With r2SCAN, we obtain for tetragonal Pt₅BaAs (P4/mmm) a D_calc of 15.20 g/cc, an E_hull (compound itself excluded from the hull) of 393 meV atom⁻¹, a cohesive energy per atom of 4.97 eV per atom and an electronic DOS g(EF) of 0.24 per eV per atom.